DFT results

We ran DFT-PBEsol on HfMn₂Pt₉ (P3̄m1) (remark: another spin order may be lower) and found that its total magnetic moment is 8.54 μB/formula unit.
We ran DFT-PBE on As₂Li₂Sr₂Te (R3̄m) and found that its total magnetic moment is 0.00 μB/formula unit.
When Li₂O₈Rh₃Y (R3̄m) is calculated with DFT-r2SCAN (remark: the magnetic order is undecided), the total magnetic moment is 0.01 μB/formula unit.
When LuO₆WY (P1̄) is calculated with DFT-r2SCAN, the total magnetic moment is 0.00 μB/formula unit.
When Lu₂S₅Zr (Pnma) is calculated with r2SCAN+rVV10, the total magnetic moment is 0.00 μB/formula unit.
We ran LDA+U on CrLiS₂ (P3̄m1) (remark: not the ground state) and found that its total magnetic moment is 3.0 μB/formula unit.
We ran DFT-r2SCAN on Na₂O₇V₂Zn (P4̄2₁m) and found that its total magnetic moment is 0.00 μB/formula unit.
We ran DFT-r2SCAN on AlBa₂Si₃ (P6/mmm) and found that its total magnetic moment is 0.00 μB/formula unit.
When L10 PtV is calculated with DFT-r2SCAN, the total magnetic moment is 0.00 μB/formula unit.
We ran DFT-r2SCAN on InNScTi₂ (P4/mmm) and found that its total magnetic moment is 0.00 μB/formula unit.
We ran OFR2 on F₆KLiV (P312) (remark: another spin order may be lower) and found that its total magnetic moment is 1.00 μB/formula unit.
We ran DFT-r2SCAN on FeNi5Pd (Imm2) (remark: another spin order may be lower) and found that its total magnetic moment is 6.88 μB/formula unit.
We ran DFT-r2SCAN on Al₃NTi₅ (P6₃/mcm) and found that its total magnetic moment is 0.00 μB/formula unit.
When GdMnSb2O8 (P2) is calculated with HISS (remark: another spin order may be lower), the total magnetic moment is 11.00 μB/formula unit.
We ran DFT-r2SCAN on OSc₃V (P4/mmm) and found that its total magnetic moment is 0.00 μB/formula unit.
We ran DFT (LDA) on KNi₃P₂ (P3̄m1) and found that its total magnetic moment is 0.00 μB/formula unit.
We ran DFT-r2SCAN on LiO₂Tl (I4₁/amd) and found that its total magnetic moment is 0.00 μB/formula unit.
We ran r2SCAN+rVV10 on Cs4Cr6S7 (Pm) and found that its total magnetic moment is 0.00 μB/formula unit.
We ran DFT-r2SCAN on Co₇Hf₄Sn₄ (P4̄3m) and found that its total magnetic moment is 6.38 μB/formula unit.
We ran DFT-r2SCAN on Y9C (P63/mcm) and found that its total magnetic moment is 6.91 μB/formula unit.
When FeMnNbSc (F4̄3m) is calculated with TM, the total magnetic moment is 0.25 μB/formula unit.
We ran DFT-PBEsol on Co₈Sn₄TiV₃ (Pm3̄m) (remark: doubtful: the smearing may have much effect on the result; another spin order may be lower) and found that its total magnetic moment is 10.66 μB/formula unit.
When As₂Cu₇O₁₂ (P1̄) is calculated with DFT-r2SCAN, the total magnetic moment is 1.00 μB/formula unit.
We ran r2SCAN+rVV10 on S₃SnSr (Pnma) and found that its total magnetic moment is 0.00 μB/formula unit.
We ran LDA+U on Pb2CrSbO6 (C2/m) (remark: another spin order may be lower) and found that its total magnetic moment is 3.0 μB/formula unit.
We ran DFT-PBE on Li2MnF6 (P42/mnm) and found that its total magnetic moment is 3.00 μB/formula unit.
When YbPaOs2 (Fm-3m) is calculated with DFT-r2SCAN, the total magnetic moment is 0.00 μB/formula unit.
We ran DFT-r2SCAN on C₂HfTa₃ (P3̄m1) and found that its total magnetic moment is 0.00 μB/formula unit.
We ran DFT-r2SCAN on Hf₃In (Pm3̄n) and found that its total magnetic moment is 0.00 μB/formula unit.
When ScNi8P2 (C2/m) is calculated with DFT-r2SCAN, the total magnetic moment is 0.00 μB/formula unit.
When CePd₂Si₂ (I4/mmm) is calculated with DFT-r2SCAN (remark: other calculations of this phase find no net moment), the total magnetic moment is 0.78 μB/formula unit.
We ran r2SCAN+rVV10 on BiO₅Ru (P1̄) and found that its total magnetic moment is 0.00 μB/formula unit.